AgCdSbO4 [I-4] was studied in r2SCAN (remark: doubtful: two programs disagree under PBEsol), where its unit cell volume (Z = 2) equals 249.2 Å³ and its volume per atom equals 17.80 Å³.

the zinc indium aluminum oxide Zn3InAlO6 [R3m] was studied in r2SCAN, where its unit cell volume (hexagonal axes, Z = 3) equals 377.2 Å³.

BNI [P2_1/c] was studied in rev-vdW-DF2, where its unit cell volume equals 947.5 Å³ and its number of atoms in the cell equals 48.

AgAlBrCl3 [P1] was studied in r2SCAN+rVV10, where its volume of the conventional unit cell (6 atoms) equals 166.0 Å³.

Within vdW-DF3-opt1, PbAsO2I [Cmcm] is found to have a volume of the unit cell (Z = 4) of 410.7 Å³ and a volume per atom of 20.53 Å³.

Within HSE06, orthorhombic LaYO3 [Pnma] is found to have a volume of the unit cell of 303.6 Å³ and a number of atoms in the cell of 20.

Within PBEsol, orthorhombic-I zirconium(IV) oxide [Pbca] is found to have a volume of the unit cell of 267.4 Å³, a number of atoms in the cell of 24 and a volume per atom of 11.14 Å³.

Within PBEsol, B2 PdCu is found to have a cell volume V of 25.99 Å³, a number of formula units Z of 1 and a volume per atom of 12.99 Å³.

Within rSCAN, cupric selenide [R3m] is found to have a unit cell volume (hexagonal axes, Z = 9) of 362.5 Å³ and a volume per atom of 20.14 Å³.

Within EAM (force field), the Ta-Mo compound Ta5Mo [Cmmm] is found to have a unit-cell volume of 210.7 Å³ and a number of formula units Z of 2.

Within PBE, ordered ZnSn0.5Ge0.5N2 [Pc] is found to have a volume of the unit cell of 208.0 Å³ and a number of atoms in the cell of 16.

Within r2SCAN-L, the scandium zirconium nitride ScZrN [P-6m2] is found to have a volume of the unit cell of 95.30 Å³ and a number of atoms in the cell of 6.

InAl3NSb3 [R3m] was studied in OFR2, where its conventional cell volume (hexagonal axes, 24 atoms) equals 609.1 Å³.

the sodium nickel chloride NaNiCl4 [Fdd2] was studied in r2SCAN, where its volume of the unit cell (48 atoms) equals 1079 Å³ and its volume per atom equals 22.47 Å³.

Li4VO2F3 [P6_3/mmc] was studied in r2SCAN+rVV10, where its unit cell volume equals 155.8 Å³, its number of atoms in the cell equals 20 and its volume per atom equals 7.790 Å³.

Sb2Si2O7 [C2/m] was studied in r2SCAN, where its unit cell volume (Z = 2) equals 288.7 Å³.

the Y-Sc-Pd-Cu compound YScPdCu [F-43m] was studied in SevenNet-0 (machine-learned potential), where its unit cell volume (16 atoms) equals 316.2 Å³.

Within PET-OMat-S (machine-learned potential), V2RuNiSi2 [R3m] is found to have a cell volume V (hexagonal axes, Z = 3) of 263.0 Å³ and a volume per atom of 14.61 Å³.

Within r2SCAN+D3(BJ), In2TeSe [R3m] is found to have a volume of the conventional unit cell (hexagonal axes) of 392.4 Å³ and a number of formula units Z of 3.

Within r2SCAN, Hf4GeP [P4/mcc] is found to have a unit cell volume (Z = 2) of 220.8 Å³.

the tantalum tungsten zirconium carbide TaWZr2C4 [P2/m] was studied in HSE06, where its unit cell volume equals 92.56 Å³ and its number of formula units Z equals 1.

the Ba-Sr-Zn-Cd compound Ba2Sr2ZnCd [Amm2] was studied in HSE12s, where its unit cell volume equals 524.9 Å³ and its number of formula units Z equals 2.

Zn4Zr2SiGeN8 [P1] was studied in PET-MAD-S 1.6+D3(BJ) (machine-learned potential), where its unit cell volume equals 191.8 Å³ and its number of formula units Z equals 1.

Within r2SCAN, AlGa3SbAs3 [R3m] is found to have a volume of the unit cell (hexagonal axes) of 583.0 Å³, a number of formula units Z of 3 and a volume per atom of 24.29 Å³.